Within r²SCAN+U, F8 Na2 Pu1 Th1 [I-4m2] is found to have an energy above the convex hull of 43 meV atom⁻¹ and a calculated density of 6.24 g/cm^3.

ThFe5 [P6/mmm] was studied in r²SCAN+SOC, where its spin magnetisation equals 1.48 T.

B2 Ga1 Hf2 Ru5 [P4/mbm] was studied in r2SCAN, where its DOS at EF with SOC equals 0.59 per eV per atom.

Within r2SCAN, La5 Sn3 [P63/mcm] is found to have a √⟨u²⟩ per Cartesian component for La at 298 K of 0.113 Å and a √⟨u²⟩ per Cartesian component for Sn at 298 K of 0.104 Å.

Within r2SCAN, Pd1 Pt1 Ti1 Zn1 [I-4m2] is found to have an unscreened Drude plasma frequency ħω_p of 1.70 eV, a minimum principal-axis bare plasma energy ħω_p,min of 1.55 eV, an energy of the lowest plasmon mode of 12.88 eV, a solar absorptance at zero transmittance of 45 %, a luminous transmittance of a 10 nm thick film of 18 % and a spectral width of the indefinite-permittivity range of 0.00 eV.

Within PBEsol, orthorhombic-I HfO2 [Pbca] is found to have a conduction-band effective mass of 1.16 m₀.

Within r²SCAN+rVV10, Cr(110) on MgTiO3(10−14) (ilmenite structure) (remark: this method failed a lab check: a work of adhesion's change between two substrates) is found to have a work of separation of 1.94 J/m2, a metal–substrate work of adhesion Wa (not exceeding 2σ_metal) of 1.94 J/m2 and a Young's contact angle of 112 °.

Within r2SCAN, Co1 In1 Sc1 [Pnma] (remark: metallic, and in good metals electrons carry most of the heat) is found to have a K/G of 1.93, a longitudinal acoustic velocity of 4.74 km s⁻¹, a transverse elastic wave velocity vt of 2.62 km s⁻¹, a mean sound speed of 2.92 km s⁻¹, a Debye temp. of 330 K and a minimum phonon thermal conductivity of 0.80 W m-1 K-1.